Simulation summary

orthorhombic erbium manganite / r2SCAN+U and HSE06 / electronic permittivity: 4.90 / ionic permittivity: 12.2 / refractive index: 2.21 / birefringence: 0.084 / reflectance below the gap: 0.143 / electronic polarisability: 7.50 Å³ per formula unit
BaMn3(CO3)4 (R32, #155) / HSE / electronic permittivity: 2.89 / refractive index: 1.70 / birefringence: 0.180 / reflectance below the gap: 0.067 / electronic polarisability: 21.8 Å³ per formula unit
BaSeS (Cmcm, #63) / HSE / electronic permittivity: 5.03 / refractive index: 2.24 / birefringence: 0.329 / reflectance below the gap: 0.147 / electronic polarisability: 12.4 Å³ per formula unit
K2InP2S7 (C2/m, #12) / r2SCAN and r2SCAN+rVV10 / electronic permittivity: 4.22 / ionic permittivity: 3.64 / refractive index: 2.05 / birefringence: 0.273 / reflectance below the gap: 0.119 / electronic polarisability: 37.6 Å³ per formula unit
MgTeO4 (P2/c, #13) / HSE / electronic permittivity: 3.46 / refractive index: 1.86 / birefringence: 0.152 / reflectance below the gap: 0.091 / electronic polarisability: 7.11 Å³ per formula unit
lead orthophosphate (C2/c, #15) / r²SCAN / electronic permittivity: 3.78 / ionic permittivity: 15.3 / refractive index: 1.95 / birefringence: 0.061 / reflectance below the gap: 0.103 / electronic polarisability: 22.8 Å³ per formula unit [experiment: refractive index 1.97]
BiZnInS4 (Imma) / r²SCAN / electronic permittivity: 8.01 / ionic permittivity: 10.4 / refractive index: 2.83 / birefringence: 0.049 / reflectance below the gap: 0.228 / electronic polarisability: 27.2 Å³ per formula unit
pyrochlore yttrium dititanate / HSE / electronic permittivity: 4.85 / lowest optical vibration at Γ: 33 cm⁻¹ / highest vibration at Γ, with the longitudinal shift: 801 cm⁻¹